Calculated properties

Within r2SCAN+DMFT at 600 K with a fixed double counting, Ga₆Co₅Fe (Immm) is found to have a magnetic ions' share of the states at the poorer edge of the gap by DMFT, taken as 0 if there is no gap or a wide band sets it of 0.00 % and a mean lasting moment of the Fe atoms by DMFT of 0.29 μB.

Within PBEsol+DMFT at 600 K with a fixed double counting, Sn₄CrNb (F222) (double counting: fixed, bands: pbesol, kelvin: 600) is found to have a magnetic ions' share of the states at the poorer edge of the gap by DMFT, taken as 0 if there is no gap or a wide band sets it of 0.00 %.

RuFe₃CaSrSi₄ (P4/nmm) (double counting: fixed, bands: r2scan, kelvin: 600) was studied in r2SCAN+DMFT at 600 K with a fixed double counting, where its magnetic ions' share of the states at the poorer edge of the gap by DMFT, taken as 0 if there is no gap or a wide band sets it equals 0.00 %.

Within PBEsol+DMFT at 600 K with a fixed double counting, Heusler GaMnCo₂ (double counting: fixed, bands: pbesol, kelvin: 600) is found to have a magnetic ions' share of the states at the poorer edge of the gap by DMFT, taken as 0 if there is no gap or a wide band sets it of 0.00 %.